First-principles data

[DFT (r2SCAN)] GaRu2Ge in P4/mmm: reflectance dip wavelength = 710 nm, reflectance at the dip = 26 %
[DFT (r2SCAN)] SmLiGe2 in Pnma: reflectance dip wavelength = 690 nm, reflectance at the dip = 44 %
[DFT (r2SCAN)] Al3Zn4MgCa2 in P-4m2: reflectance dip wavelength = 620 nm, reflectance at the dip = 53 %
[DFT (r2SCAN)] SnIn2Pt2IrY3 in Amm2: reflectance dip wavelength = 740 nm, reflectance at the dip = 39 %
[DFT (r2SCAN)] Ti3Ni4Zn2 in P-3m1: reflectance dip wavelength = 690 nm, reflectance at the dip = 49 %
[DFT (r2SCAN)] Rh5Ta4Mg in P4/mmm: reflectance dip wavelength = 690 nm, reflectance at the dip = 54 %
[DFT (r2SCAN)] La2NSe in R-3m: reflectance dip wavelength = 620 nm, reflectance at the dip = 8 %
[DFT (r2SCAN)] Y5BSe4 in I4/m: reflectance dip wavelength = 530 nm, reflectance at the dip = 21 %